DFT results

formula  space group  functional  E(lowest non-FM order) − E(FM) [meV per magnetic atom]
V3Sc2F15  Pmm2, orthorhombic  r²SCAN+U  -9.8
VCrCl4  C2/c, monoclinic  r²SCAN+U  -18
MgCoRh2  Fm-3m  PBE  46.4
sodium ferrite (NaFeO2)  I-42d, tetragonal  r²SCAN+U  -281
sodium ferrate(VI) (Na2FeO4)  Cmcm, orthorhombic  r2SCAN  -7
RhMn2GeO6  R3, rhombohedral  r²SCAN+U  9.7
TcNiF6  R-3, rhombohedral  r²SCAN+U  -25
NbMnPb2O6  P1, triclinic  r²SCAN+rVV10  -12
chromium(III) vanadate (CrVO4)  Cmmm, orthorhombic  r²SCAN+U  17.1